First-principles data

At the r²SCAN with independent particles and HSE06's gap level, LaCuOS (P4/nmm, tetragonal) (gap: HSE06, wavelength: 589, thickness: 500) shows an independent-particle electronic dielectric constant of 6.09.